Calculated properties

According to r2SCAN+rVV10, TlSeO2F (space group P21/m) has an absolute value of eQV_zz/h at the oxygen nucleus of 7.58 MHz, a highest NQR transition frequency for O of 2.20 MHz, a fluorine electric field gradient (V_zz) of 16.7 ×10²¹ V/m² and a quadrupole asymmetry parameter for fluorine of 0.02.
At the r²SCAN level, Na4LiBiO5 (space group C2/m) shows an absolute value of eQV_zz/h at the bismuth nucleus of 522 MHz and a highest NQR transition frequency for Bi of 86.9 MHz.
At the r²SCAN level, CoNiZn2 (space group I4/mmm, No. 139) shows an absolute value of eQV_zz/h at the nickel nucleus of 9.23 MHz, a highest NQR transition frequency for Ni of 4.61 MHz, a zinc electric field gradient (V_zz) of -1.97 ×10²¹ V/m², a quadrupole asymmetry parameter for zinc of 0.00, an absolute value of eQV_zz/h at the zinc nucleus of 5.81 MHz and a highest NQR transition frequency for Zn of 1.74 MHz.
At the r²SCAN level, La2Cu4Zn5 (space group Fmmm) shows an absolute value of eQV_zz/h at the copper nucleus of 15.2 MHz and a highest NQR transition frequency for Cu of 8.10 MHz.
According to r2SCAN+rVV10, NbS2 (niobium disulfide) (space group P-6m2, No. 187) has an absolute value of eQV_zz/h at the sulfur nucleus of 6.49 MHz and a highest NQR transition frequency for S of 3.25 MHz.
At the r2SCAN+U level, CaLaFeTaO6 (space group Pc, No. 7) shows an absolute value of eQV_zz/h at the tantalum nucleus of 387 MHz and a highest NQR transition frequency for Ta of 75.0 MHz.
According to r²SCAN, LaNiCu2 (space group Cmcm) has an absolute value of eQV_zz/h at the nickel nucleus of 32.2 MHz, a highest NQR transition frequency for Ni of 16.1 MHz, a copper electric field gradient (V_zz) of 4.28 ×10²¹ V/m², a quadrupole asymmetry parameter for copper of 0.14, an absolute value of eQV_zz/h at the copper nucleus of 22.8 MHz and a highest NQR transition frequency for Cu of 11.4 MHz.
At the r²SCAN level, Ti4NbN (space group C2/c, No. 15) shows an absolute value of eQV_zz/h at the nitrogen nucleus of 0.664 MHz and a highest NQR transition frequency for N of 0.517 MHz.
According to r²SCAN, CrThO4(IO3)2 (space group P212121, No. 19) has an absolute value of eQV_zz/h at the thorium nucleus of 1740 MHz and a highest NQR transition frequency for Th of 496 MHz.
At the r²SCAN level, VNi14Al (space group P4/mmm) shows an absolute value of eQV_zz/h at the aluminum nucleus of 0.143 MHz and a highest NQR transition frequency for Al of 0.043 MHz.
At the r²SCAN level, chalcopyrite zinc germanium nitride shows an absolute value of eQV_zz/h at the germanium nucleus of 6.82 MHz, a highest NQR transition frequency for Ge of 1.14 MHz, a nitrogen electric field gradient (V_zz) of 3.32 ×10²¹ V/m², a quadrupole asymmetry parameter for nitrogen of 1, an absolute value of eQV_zz/h at the nitrogen nucleus of 1.64 MHz and a highest NQR transition frequency for N of 1.64 MHz.
At the r2SCAN+rVV10 level, CrSbTe4 (space group C2/m, No. 12) shows an absolute value of eQV_zz/h at the antimony nucleus of 59.3 MHz and a highest NQR transition frequency for Sb of 17.8 MHz.
According to r2SCAN+rVV10, Sr2MgAu3Sb4 (space group P-4m2, No. 115) has an absolute value of eQV_zz/h at the magnesium nucleus of 3.34 MHz and a highest NQR transition frequency for Mg of 1.00 MHz.
According to r2SCAN+rVV10, RbKCrS3 (space group C2/c, No. 15) has an absolute value of eQV_zz/h at the potassium nucleus of 2.25 MHz, a highest NQR transition frequency for K of 1.18 MHz, a chromium electric field gradient (V_zz) of -5.73 ×10²¹ V/m², a quadrupole asymmetry parameter for chromium of 0.69, an absolute value of eQV_zz/h at the chromium nucleus of 20.8 MHz and a highest NQR transition frequency for Cr of 11.2 MHz.
At the r2SCAN+rVV10 level, C13H13IO4S (space group P-1, No. 2) shows an absolute value of eQV_zz/h at the iodine nucleus of 1778 MHz and a highest NQR transition frequency for I of 533 MHz.
According to r2SCAN+rVV10, BaCuAmSe3 (space group Cmcm, No. 63) has an absolute value of eQV_zz/h at the copper nucleus of 7.74 MHz and a highest NQR transition frequency for Cu of 4.00 MHz.
At the r²SCAN level, LaMnFeP2 (space group I-4m2, No. 119) shows an absolute value of eQV_zz/h at the manganese nucleus of 21.7 MHz, a highest NQR transition frequency for Mn of 5.75 MHz, an iron electric field gradient (V_zz) of -2.44 ×10²¹ V/m², a quadrupole asymmetry parameter for iron of 0.78, a phosphorus electric field gradient (V_zz) of -1.74 ×10²¹ V/m² and a quadrupole asymmetry parameter for phosphorus of 0.09.